First-principles data

With r2SCAN+rVV10, we obtain for CdSnAsP in Cc an absolute value of eQV_zz/h at the arsenic nucleus of 119 MHz, an As NQR frequency ν_NQR (highest line) of 63.6 MHz, a Vzz(P) of -5.84 ×10²¹ V/m² and an asymmetry parameter of the electric field gradient at P of 0.82.

With r²SCAN, we obtain for tetragonal Y6PdAl2 intermetallic in P42/mnm, No. 136 an absolute value of eQV_zz/h at the aluminum nucleus of 2.24 MHz and an Al NQR frequency ν_NQR (highest line) of 0.653 MHz.

With r²SCAN, we obtain for orthorhombic strontium cobalt nitride SrCoN3 in Cmcm, No. 63 an absolute value of eQV_zz/h at the cobalt nucleus of 19.2 MHz and a Co NQR frequency ν_NQR (highest line) of 4.11 MHz.

Calculations on tetragonal barium copper zinc silicide BaCuZnSi2 in I-4m2, No. 119 with r²SCAN yield an absolute value of eQV_zz/h at the copper nucleus of 5.74 MHz, a Cu NQR frequency ν_NQR (highest line) of 2.87 MHz, a Vzz(Zn) of -2.05 ×10²¹ V/m², an asymmetry parameter of the electric field gradient at Zn of 0.00, an absolute value of eQV_zz/h at the zinc nucleus of 6.05 MHz and a Zn NQR frequency ν_NQR (highest line) of 1.81 MHz.

Calculations on BiRuO4 in P21/c with r²SCAN yield an absolute value of eQV_zz/h at the ruthenium nucleus of 44.3 MHz and a Ru NQR frequency ν_NQR (highest line) of 12.1 MHz.

Calculations on tetragonal calcium lanthanum bismuth nitride CaLa2BiN in P4/mmm, No. 123 with r2SCAN+rVV10 yield an absolute value of eQV_zz/h at the lanthanum nucleus of 155 MHz, a La NQR frequency ν_NQR (highest line) of 33.1 MHz, a Vzz(Bi) of -14.3 ×10²¹ V/m², an asymmetry parameter of the electric field gradient at Bi of 0.00, an absolute value of eQV_zz/h at the bismuth nucleus of 146 MHz and a Bi NQR frequency ν_NQR (highest line) of 24.4 MHz.

Calculations on Ac2(CN2)Se2 in C2/m with r²SCAN yield an absolute value of eQV_zz/h at the nitrogen nucleus of 0.627 MHz, a N NQR frequency ν_NQR (highest line) of 0.513 MHz, a Vzz(Se) of 0.63 ×10²¹ V/m² and an asymmetry parameter of the electric field gradient at Se of 0.03.

Calculations on LaRh2As2 in I4/mmm with r²SCAN yield an absolute value of eQV_zz/h at the arsenic nucleus of 23.9 MHz and an As NQR frequency ν_NQR (highest line) of 12.0 MHz.